Calculated properties

## 2H-carborundum [P6_3mc], boron at the carbon position (B_C)
HSE06 results
remark: further charges may be stable
zero-phonon line for electron capture in charge state 0: 2.54 eV
structural relaxation energy after a defect of charge 0 captures an electron: 0.38 eV
⟨ħω⟩ (e⁻ capture, initial q = 0): 87 meV
lower limit of the Huang-Rhys parameter for electron capture at q = 0: 4.4
classical ΔEb for nonradiative electron capture at charge 0: 3.09 eV
PL peak position for radiative electron capture by the 0 charge state: 2.17 eV

## La3Ga5SnO14 [P321], Cr on Sn's site
r2SCAN with HSE06 band edges results
remark: By its imaginary polar vibration the perfect crystal would distort at 0 K, and these numbers are for the undistorted form
zero-phonon line (ZPL) for hole capture at q = -1: 2.65 eV
lattice relaxation energy for hole capture by the -1 charge state: 1.03 eV
⟨ħω⟩ (h⁺ capture, initial q = -1): 63 meV
lower-bound estimate of the Huang–Rhys parameter S for hole trapping in charge state -1: 16.3
classical NMP hole-capture barrier (initial charge state -1): 0.63 eV
PL band maximum ħω_max for radiative capture of a VBM hole in charge state -1: 1.61 eV

## Zn4O(AsO4)2 [P2_1/c], silicon at the arsenic position (Si_As), 4e site (0.0, 0.52, 0.21)
r2SCAN with HSE06 band edges results
remark: further charges may be stable
zero-phonon line for electron capture in charge state 0: 2.61 eV
structural relaxation energy after a defect of charge 0 captures an electron: 1.27 eV
⟨ħω⟩ (e⁻ capture, initial q = 0): 61 meV
lower limit of the Huang-Rhys parameter for electron capture at q = 0: 20.7
classical ΔEb for nonradiative electron capture at charge 0: 0.36 eV
PL peak position for radiative electron capture by the 0 charge state: 1.34 eV

## B2CS [I-42d], antisite carbon on the boron sublattice (C_B)
r2SCAN with HSE06 band edges results
remark: further charges may be stable
zero-phonon line (ZPL) for hole capture at q = -1: 1.63 eV
classical NMP hole-capture barrier (initial charge state -1): 0.02 eV

## triclinic samarium orthoborate, europium at the samarium position (Eu_Sm), crystallographic site 2i, (x, y, z) = (0.44, 0.22, 0.81)
r2SCAN with HSE06 band edges results
zero-phonon line (ZPL) for hole capture at q = -1: 3.95 eV
lattice relaxation energy for hole capture by the -1 charge state: 0.87 eV
⟨ħω⟩ (h⁺ capture, initial q = -1): 70 meV
lower-bound estimate of the Huang–Rhys parameter S for hole trapping in charge state -1: 12.5
classical NMP hole-capture barrier (initial charge state -1): 2.70 eV
PL band maximum ħω_max for radiative capture of a VBM hole in charge state -1: 3.07 eV

## Cs2HfF6 (caesium hexafluorohafnate) [P-3m1], sulfur at the fluorine position (S_F)
r2SCAN with HSE06 band edges results
remark: further charges may be stable
zero-phonon line (ZPL) for hole capture at q = -1: 5.33 eV
lattice relaxation energy for hole capture by the -1 charge state: 1.20 eV
⟨ħω⟩ (h⁺ capture, initial q = -1): 39 meV
lower-bound estimate of the Huang–Rhys parameter S for hole trapping in charge state -1: 30.5
classical NMP hole-capture barrier (initial charge state -1): 3.56 eV
PL band maximum ħω_max for radiative capture of a VBM hole in charge state -1: 4.13 eV

## Bi2MgO4 [C2/m], native bismuth interstitial (Bi_i)
r2SCAN with HSE06 band edges results
zero-phonon line (ZPL) for hole capture at q = -1: 2.28 eV
lattice relaxation energy for hole capture by the -1 charge state: 0.56 eV
PL band maximum ħω_max for radiative capture of a VBM hole in charge state -1: 1.72 eV
emission linewidth at room temperature for hole capture by the -1 charge state: 0.44 eV

## Ge2SiO6 [C2/c], aluminum at the germanium position (Al_Ge)
r2SCAN with HSE06 band edges results
remark: further charges may be stable
zero-phonon line for electron capture in charge state 0: 3.51 eV
structural relaxation energy after a defect of charge 0 captures an electron: 1.37 eV
⟨ħω⟩ (e⁻ capture, initial q = 0): 83 meV
lower limit of the Huang-Rhys parameter for electron capture at q = 0: 16.5
classical ΔEb for nonradiative electron capture at charge 0: 0.84 eV
PL peak position for radiative electron capture by the 0 charge state: 2.14 eV

## Mg3ZnO4 [Cmmm], nitrogen at the oxygen position (N_O), site multiplicity 4, Wyckoff letter h, frac. coords 0.25 0 0.5
r2SCAN with HSE06 band edges results
zero-phonon line for electron capture in charge state 0: 3.09 eV
⟨ħω⟩ (e⁻ capture, initial q = 0): 66 meV
PL peak position for radiative electron capture by the 0 charge state: 1.96 eV

## K2HfH6 [P-62m], terbium at the potassium position (Tb_K)
r2SCAN with HSE06 band edges results
zero-phonon line (ZPL) for hole capture at q = +1: 3.46 eV
lattice relaxation energy for hole capture by the +1 charge state: 0.37 eV
⟨ħω⟩ (h⁺ capture, initial q = +1): 89 meV
classical NMP hole-capture barrier (initial charge state +1): 6.47 eV
PL band maximum ħω_max for radiative capture of a VBM hole in charge state +1: 3.09 eV
emission linewidth at room temperature for hole capture by the +1 charge state: 0.44 eV

## ilmenite-type calcium tin oxide, antisite tin on the calcium sublattice (Sn_Ca)
r2SCAN with HSE06 band edges results
remark: further charges may be stable
zero-phonon line (ZPL) for hole capture at q = 0: 3.22 eV
lattice relaxation energy for hole capture by the 0 charge state: 0.96 eV
⟨ħω⟩ (h⁺ capture, initial q = 0): 52 meV
lower-bound estimate of the Huang–Rhys parameter S for hole trapping in charge state 0: 18.3
PL band maximum ħω_max for radiative capture of a VBM hole in charge state 0: 2.26 eV

## beta-HfMo2O8 [C2/c], Fe on Hf's site
r2SCAN with HSE06 band edges results
zero-phonon line for electron capture in charge state 0: 3.22 eV
structural relaxation energy after a defect of charge 0 captures an electron: 0.92 eV
⟨ħω⟩ (e⁻ capture, initial q = 0): 70 meV
lower limit of the Huang-Rhys parameter for electron capture at q = 0: 13.2
PL peak position for radiative electron capture by the 0 charge state: 2.30 eV

## RhGeTe [Pbca], Rh vacancy
r2SCAN with HSE06 band edges results
zero-phonon line (ZPL) for hole capture at q = 0: 0.38 eV
lattice relaxation energy for hole capture by the 0 charge state: 0.06 eV
PL band maximum ħω_max for radiative capture of a VBM hole in charge state 0: 0.32 eV
emission linewidth at room temperature for hole capture by the 0 charge state: 0.13 eV

## HgCdO2 [C2/m], nitrogen at the oxygen position (N_O)
HSE06 results
remark: The perfect crystal gains by a distortion that a defect or a carrier set off in another calculation, so it is probably unstable at 0 K, and these numbers are for the undistorted form
zero-phonon line (ZPL) for hole capture at q = -1: 1.58 eV
lattice relaxation energy for hole capture by the -1 charge state: 0.49 eV
⟨ħω⟩ (h⁺ capture, initial q = -1): 40 meV
lower-bound estimate of the Huang–Rhys parameter S for hole trapping in charge state -1: 12.3
classical NMP hole-capture barrier (initial charge state -1): 0.61 eV
PL band maximum ħω_max for radiative capture of a VBM hole in charge state -1: 1.09 eV

## hexagonal RbMgF3 [P63/mmc], Li on Mg's site, site 4f at 1/3 2/3 0.65
r2SCAN with HSE06 band edges results
remark: further charges may be stable
zero-phonon line for electron capture in charge state 0: 6.17 eV
structural relaxation energy after a defect of charge 0 captures an electron: 2.47 eV
⟨ħω⟩ (e⁻ capture, initial q = 0): 57 meV
lower limit of the Huang-Rhys parameter for electron capture at q = 0: 43.5
classical ΔEb for nonradiative electron capture at charge 0: 1.39 eV
PL peak position for radiative electron capture by the 0 charge state: 3.70 eV

## Li4TaNb3O12 [R3], O vacancy, site 9b at 0.01 0.38 0.47
r2SCAN with HSE06 band edges results
remark: further charges may be stable
zero-phonon line (ZPL) for hole capture at q = +1: 4.08 eV
lattice relaxation energy for hole capture by the +1 charge state: 1.08 eV
⟨ħω⟩ (h⁺ capture, initial q = +1): 67 meV
lower-bound estimate of the Huang–Rhys parameter S for hole trapping in charge state +1: 16.1
PL band maximum ħω_max for radiative capture of a VBM hole in charge state +1: 2.99 eV